DFT results

Ag2AuSbSe4 (I-4) by r²SCAN+rVV10 → absorption cross section per unit volume of a small sphere in water from 400 to 700 nm 10 μm²/μm³, absorption cross section per unit volume of a small sphere in water from 700 to 1350 nm 7.4 μm²/μm³
Te4O9 (R-3), Te vacancy, site 18f at 0.02 0.28 0.58 by r²SCAN+rVV10 with HSE06 band edges (remark: further charges may be stable) → ZPL for capture of a valence-band hole (initial charge state -4) 2.01 eV, Franck–Condon relaxation energy on hole trapping by the -4 charge state 0.60 eV, average phonon energy for hole capture in charge state -4 34 meV, lower bound on the Huang–Rhys factor S for hole capture in charge state -4 17.8, classical energy barrier for hole capture by multiphonon emission at charge -4 0.83 eV, free-to-bound emission peak (radiative hole capture, initial q = -4) 1.41 eV